Cu2ZnSiS2Se2 (Fmm2), -2% biaxial strain in the (001) plane; HSE; wavenumber of the lowest-lying optical phonon at the Brillouin zone centre (negative if imaginary): 71.83 cm-1
ScGaAlN3 (I4mm); r²SCAN; wavenumber of the lowest-lying optical phonon at the Brillouin zone centre (negative if imaginary): 121.5 cm-1
CuHg2ScSe4 (I-4), on the lattice of CuHg2AlSe4; GGA-PBEsol; wavenumber of the lowest-lying optical phonon at the Brillouin zone centre (negative if imaginary): 15.58 cm-1
Al2PSb (Pmc21), -0.5% biaxial strain in the (001) plane; GGA-PBEsol; wavenumber of the lowest-lying optical phonon at the Brillouin zone centre (negative if imaginary): 49.19 cm-1; Tr(κL)/3 at room temperature: 24.04 W/(m K); direction-averaged lattice contribution to the thermal conductivity at room temperature with every element isotopically pure: 24.34 W/(m K)
ScZn3AlO6 (R3m); GGA-PBEsol; wavenumber of the lowest-lying optical phonon at the Brillouin zone centre (negative if imaginary): 60.51 cm-1; ⟨ε∞⟩: 4.221; orientationally averaged refractive index in the long-wavelength limit: 2.055; linear birefringence (e-ray index minus o-ray index): -0.040
Zn2Ge (Fm-3m); r²SCAN; wavenumber of the lowest-lying optical phonon at the Brillouin zone centre (negative if imaginary): 128.8 cm-1
La4Ag3Zn (P4/mmm), at 2 GPa; r²SCAN; wavenumber of the lowest-lying optical phonon at the Brillouin zone centre (negative if imaginary): 39.09 cm-1
Cd3ZnO4 (P-43m), -0.5% biaxial strain in the (110) plane; MACE-MPA-0+D3(BJ) (machine-learned potential); wavenumber of the lowest-lying optical phonon at the Brillouin zone centre (negative if imaginary): 67.50 cm-1